Formula; Space group; Functional; Remark; Result
hexagonal GaAlCu6; P-6m2; PBEsol; -; "volume of the unit cell 95.91 Å³; number of formula units Z 1; volume per atom 11.99 Å³"
As2Se3; R-3m; vdW-DF3-opt2; -; unit-cell volume (hexagonal axes, 15 atoms) 345.0 Å³
orthorhombic ZnPdLa; Pnma; SevenNet-l3i5 (machine-learned potential); -; "cell volume (Z = 4) 264.0 Å³; volume per atom 22.00 Å³"
monoclinic Cr3VZr4Ge4; C2/m; r2SCAN+rVV10; doubtful: the cells may be in different spin or electronic states, so their differences needn't come from the stated change; unit cell volume (Z = 2) 415.1 Å³
monoclinic MoTiZnBi2O9; C2; r2SCAN+rVV10; -; unit cell volume (56 atoms) 719.6 Å³
Pt; Fm-3m; PBEsol; -; "volume of the conventional unit cell 60.07 Å³; number of atoms in the cell 4; volume per atom 15.02 Å³"
triclinic C16H22N2; P-1; r2SCAN+rVV10; -; "conventional cell volume 639.2 Å³; number of formula units Z 2"
orthorhombic Zn4NiPtSc2; Amm2; PET-OMat-S (machine-learned potential); -; unit cell volume (16 atoms) 264.2 Å³